Task: estimate the r2SCAN result for Lu2TiO5 (P21/c) (non-spin-polarized).
Answer: formation energy per atom -3.66 eV per atom

Task: estimate the HSE06 result for Ga5AlN2P4 (P3m1) (remark: doubtful: it includes the strain energy of another functional's geometry).
Answer: formation energy per atom -0.33 eV per atom

Q: What does r2SCAN+rVV10 give for LaYSe2 (R-3m)?
A: The formation energy per atom is -2.16 eV per atom.

Task: estimate the SevenNet-0 (machine-learned potential) result for CoAg2Cu (P4/mmm).
Answer: formation energy per atom 0.30 eV per atom

Q: What does r2SCAN give for Nb5Ir4Pd (P4/mmm)?
A: The formation energy per atom is -0.56 eV per atom.

Task: estimate the r2SCAN+rVV10 result for SnF3 (P21/m).
Answer: formation energy per atom -2.63 eV per atom

Task: estimate the r2SCAN result for La11Mn4Ge6 (C2/m).
Answer: formation energy per atom -0.62 eV per atom

Q: What does r2SCAN give for BaCaTiO4 (P21/m)?
A: The formation energy per atom is -3.26 eV per atom.

Q: What does r2SCAN give for La2InAlO6 (P21/c)?
A: The formation energy per atom is -3.17 eV per atom.

Q: What does PBEsol give for VMoB3 (C2/m)?
A: The formation energy per atom is -0.66 eV per atom.

Task: estimate the r2SCAN result for SrLa2WO7 (P21/c).
Answer: formation energy per atom -3.28 eV per atom

Task: estimate the r2SCAN+U result for Y2MnSnO6 (R3).
Answer: formation energy per atom -2.94 eV per atom

Q: What does r2SCAN+rVV10 give for CsDyCdTe3 (Cmcm)?
A: The formation energy per atom is -1.30 eV per atom.

Q: What does LDA give for La2ScRhZn2 (I4/mmm) (remark: doubtful: it includes the strain energy of another functional's geometry)?
A: The formation energy per atom is -0.35 eV per atom.

Q: What does r2SCAN give for Ca2ZnCu11Ge4 (I4/mmm)?
A: The formation energy per atom is -0.21 eV per atom.

Task: estimate the r2SCAN result for ThVO4Br (C2/m).
Answer: formation energy per atom -3.03 eV per atom